Simulation summary

monoclinic Ca₅S₄Se in No. 12 | PET-OMat-S (machine-learned potential) | conventional cell volume 479.9 Å³ | number of formula units Z 2
monoclinic Sb₃AsSe₆ in No. 11 | HSE06+D3 | volume of the unit cell 517.4 Å³ | number of formula units Z 2
ZnV2OTe2 in I-4m2 | r2SCAN+rVV10 | volume of the unit cell 245.8 Å³ | number of formula units Z 2
In2Ga3AlP6 in Pmm2 | GFN1-xTB (tight binding) | unit-cell volume 278.9 Å³ | number of formula units Z 1
orthorhombic intermetallic RhPtGa in No. 62 | DFT-r2SCAN | conventional cell volume 171.5 Å³ | number of formula units Z 4
cubic magnesium zinc oxide (MgZn₃O₄) in No. 215 | GAM | cell volume V 101.2 Å³ | number of atoms in the cell 8 | volume per atom 12.66 Å³
K3Ag3Sb2 in R-3m | r2SCAN+rVV10 | unit cell volume (hexagonal axes) 722.6 Å³ | number of formula units Z 3 | volume per atom 30.11 Å³
TiPt2Ga in P63/mmc | DFT-r2SCAN | cell volume V 128.0 Å³ | number of atoms in the cell 8
hexagonal strontium silver phosphide (SrAgP) in No. 194 | DFT-r2SCAN | cell volume 140.0 Å³ | number of atoms in the cell 6
rhombohedral calcium bismuth zirconium oxide (CaBi₂ZrO₆) in No. 146 | DFT-r2SCAN | unit cell volume (hexagonal axes) 453.0 Å³ | number of atoms in the cell 30
orthorhombic SnSi₂Ge₃ in No. 36 | DFT-r2SCAN | conventional cell volume 562.4 Å³ | number of formula units Z 4
CoSnBiSb in Pm | DFT-PBEsol | conventional cell volume 231.9 Å³ | number of atoms in the cell 8
orthorhombic potassium oxide (KO₈) in No. 22 | DFT-PBEsol | unit cell volume (Z = 4) 548.0 Å³ | volume per atom 15.22 Å³
K2TeBr4I2 in I4/m | DFT-r2SCAN | unit cell volume 673.4 Å³ | number of atoms in the cell 18 | volume per atom 37.41 Å³
orthorhombic strontium dysprosium sulfide (SrDy₂S₄) in No. 62 | DFT-r2SCAN | volume of the conventional unit cell (28 atoms) 686.6 Å³
rhombohedral Cd₇S₆Se in No. 160 | DFT-r2SCAN | conventional cell volume (hexagonal axes) 1086 Å³ | number of atoms in the cell 42 | volume per atom 25.86 Å³
tetragonal cesium zinc bismuth arsenide (CsZn₄Bi₂As) in No. 123 | DFT-PBEsol | unit cell volume 211.9 Å³ | number of formula units Z 1 | volume per atom 26.49 Å³
monoclinic cobalt palladium germanide (CoPdGe₂) in No. 4 | SevenNet-l3i5 (machine-learned potential) | conventional cell volume (Z = 2) 116.1 Å³
WZ AlAs | DFT (LDA) | unit-cell volume 89.28 Å³ | number of formula units Z 2
monoclinic intermetallic Li₂Al in No. 12 | DFT-r2SCAN | unit cell volume 203.8 Å³ | number of atoms in the cell 12
Li2ZnTi3O8 in P213 | DFT-PBEsol | unit cell volume 577.9 Å³ | number of formula units Z 4 | volume per atom 10.32 Å³
BaNd2MnS5 in I4/mcm | DFT-r2SCAN | unit cell volume (Z = 4) 862.2 Å³
trigonal sodium actinium gold oxide (Na₂AcAuO₂) in No. 164 | DFT-r2SCAN | conventional cell volume (6 atoms) 120.5 Å³
ZrO2 in P42/nmc | DFT-PBE | unit cell volume (Z = 2) 69.55 Å³ | volume per atom 11.59 Å³
rhombohedral palladium tin fluoride (PdSnF₆) in No. 148 | PET-MAD-S 1.6 (machine-learned potential) | conventional cell volume (hexagonal axes) 339.0 Å³ | number of atoms in the cell 24 | volume per atom 14.13 Å³
cubic copper oxide (Cu₂O) in No. 224 | PET-OMat-S+D3(BJ) (machine-learned potential) | cell volume V (Z = 2) 75.94 Å³
monoclinic Ca₄Rh₂NiPdZn₂ in No. 8 | HSEsol | cell volume V 393.6 Å³ | number of atoms in the cell 20 | volume per atom 19.68 Å³
rhombohedral InBSb₂ in No. 160 | DFT-PBEsol | volume of the unit cell (hexagonal axes, Z = 3) 306.9 Å³ | volume per atom 25.57 Å³
monoclinic magnesium mercury zinc sulfide (Mg₂Hg₂Zn₃S₇) in No. 8 | DFT-r2SCAN | conventional cell volume 618.8 Å³ | number of atoms in the cell 28
rhombohedral intermetallic Ni₃AgAu₂In₆ in No. 148 | PET-MAD-S 1.6 (machine-learned potential) | unit-cell volume (hexagonal axes) 710.6 Å³ | number of formula units Z 3
Rh3Cu in R-3m | PET-OMAD-S (machine-learned potential) | cell volume V (hexagonal axes, Z = 3) 156.8 Å³
MoWO5 in Pm | DFT-PBEsol | cell volume 91.54 Å³ | number of atoms in the cell 7